Computed values

Be$_2$Zn$_3$SSe$_4$ [I$\bar{4}$m2]
functional: optPBE-vdW
calculated smallest valence-to-conduction band gap at the same k-point: 1.823 eV

VNiRuRh [Pmmm]
functional: DFT-r2SCAN
shear modulus μ: 142 GPa
Young's modulus E: 363 GPa
Poisson's ratio (μ): 0.28
volumetric mass density: 10.3 g/cm3
incompressibility K: 273 GPa
universal elastic anisotropy (A$_U$): 0.83

(100)-oriented Zn$_2$Ni$_3$O$_8$ surface [C2/m], outermost layer Zn, subsurface 4 O, from the bulk band edges
functional: DFT-HSE06
surface IP: 7.83 eV

Mg$_6$NiAg$_2$ [P$\bar{6}$2m]
functional: DFT-r2SCAN
plasma frequency ω$_p$: 5.78 eV
root mean square (RMS) electron velocity on the Fermi surface: 7.79 ×10⁵ m/s
interconnect figure of merit ρλ: 12.2 ×10⁻¹⁶ Ω m²
lowest plasma frequency ω$_p$: 5.05 eV
maximum plasma frequency: 6.11 eV
product of resistivity and electron mean free path along the most favourable axis: 11.6 ×10⁻¹⁶ Ω m²

rhombohedral Sb$_2$Se$_3$, mobile electrons
functional: r2SCAN with spin–orbit coupling
remark: The undoped crystal's own electrons and holes change the coefficient by 10 μV/K or more up to 10¹⁸ per cm³ at 300 K, up to 10¹⁹ at 600 K and up to 10¹⁹ at 900 K, and the second set's often at heavier doping and lower temperature too. Those values, of which some even have their sign reversed, hang on the gap, and on giving electrons and holes the same relaxation time. r2SCAN usually makes a gap too narrow. HSE06 gives these bands a gap of 0.19 eV
thermoelectric power at 900 K and a carrier density of 1e+19 cm⁻³: -80 μV K⁻¹
thermoelectric power at 900 K and a carrier density of 1e+20 cm⁻³: -154 μV K⁻¹

SrCoAl$_4$ [Pmma]
functional: DFT-r2SCAN
atomic volume: 18.9 A^3/atom

LiSbTeO$_6$ [P$\bar{3}$1c]
functional: DFT-r2SCAN
bulk/shear modulus ratio: 2.18
longitudinal speed of sound: 4.71 km/s
shear-wave speed c$_s$: 2.51 km/s
Debye velocity: 2.80 km/s
Θ$_D$: 362 K
minimum lattice thermal conductivity: 1.0 W m⁻¹ K⁻¹

CoPtSe$_4$ [C2/m]
functional: r2SCAN+rVV10
unscreened Drude plasma energy: 3.56 eV
smallest eigenvalue of the unscreened plasma frequency tensor: 2.70 eV
lowest-energy plasmon: 21.59 eV
opaque-surface solar absorptance α$_{sol}$: 48 %
visible light transmittance of a 10 nm film: 22 %
hyperbolic bandwidth: 0.00 eV

HfTiInN [P$\bar{3}$m1]
functional: PET-MAD-S 1.6 (machine-learned potential)
K$_0$: 125 GPa

YbFe(OH)2Cl2 [Cm]
functional: r2SCAN+U+rVV10
DOS at E$_F$ with SOC: 0.93 per eV per atom

Sc$_2$PtSi [P2$_1$/m]
functional: DFT-r2SCAN
hyperbolic bandwidth: 0.00 eV
⟨ε$_2$^inter⟩ (800–2500 nm): 34

SnSb$_2$Se$_5$ [P1]
functional: r2SCAN+rVV10 shifted to the HSE06 gap
calculated offset of the absorption onset above the band gap: 0.21 eV
threshold energy for direct absorption of 10 per micrometer: 2.64 eV
α$_{dir}$(589 nm): 0.00 per μm
η$_{max}$ of an ideal 0.5 μm thick solar cell (direct transitions only): 14.8 %

Mn$_3$Pd$_{12}$Sn [P4/mmm]
functional: DFT-r2SCAN
Mn spin moment magnitude (with SOC): 4.18 μB
total spin moment M$_{spin}$ with spin–orbit coupling (SOC): 14.43 μB per formula unit

PtZn$_2$Al [Pmmn]
functional: DFT-r2SCAN
E$_{form}$: -0.52 eV per atom

MgP$_4$ [P2$_1$/c], p-type carriers
functional: r2SCAN with spin–orbit coupling
remark: The undoped crystal's own electrons and holes change the coefficient by 10 μV/K or more up to 10¹⁹ per cm³ at 900 K, and the second set's often at heavier doping and lower temperature too. Those values hang on the gap, and on giving electrons and holes the same relaxation time. r2SCAN usually makes a gap too narrow. HSE06 gives these bands a gap of 1.20 eV
thermoelectric power at 600 K and a carrier density of 1e+18 cm⁻³: 618 μV K⁻¹
thermoelectric power at 600 K and a carrier density of 1e+19 cm⁻³: 425 μV K⁻¹
thermoelectric power at 600 K and a carrier density of 1e+20 cm⁻³: 251 μV K⁻¹
thermoelectric power at 600 K and a carrier density of 1e+21 cm⁻³: 99 μV K⁻¹

Ga$_2$Br$_2$Cl [P$\bar{1}$]
functional: r2SCAN+rVV10 shifted to the HSE06 gap
calculated offset of the absorption onset above the band gap: 0.25 eV
threshold energy for direct absorption of 10 per micrometer: 2.71 eV
α$_{dir}$(589 nm): 0.00 per μm
η$_{max}$ of an ideal 0.5 μm thick solar cell (direct transitions only): 8.8 %